Calculated properties

compound, symmetry, case, theory, computed E_gap [eV]
Zn0.75Cd0.25TiO3, R-3, random alloy, HSE, 4.77
Na2Cu2F5, C2/m, -, r²SCAN, 0.00
Mg₂NbIn, P4/mmm, -, r2SCAN+SOC, 0.00
Co₃(P₂O₇)₂, P2₁/c, -, r2SCAN+U, 0.21
Zr₂N₂Se, P6₃/mmc, -, HSE, 1.14
VRuCoAg, Pmmm, -, AM05, 0.00
Ti₂TaW₂Mo₄, C2/m, -, r²SCAN, 0.00
NaLiCa2Lu2Si2O8F4, Fdd2, -, PBE0, 7.20
PdCuAu, Cmcm, -, r²SCAN, 0.00
RhMg, R-3m, -, r²SCAN, 0.00
Rb₂UCl₄F₂, C2/m, -, HSE, 3.56
Ti₃W₅, Cmmm, -, HSE, 0.00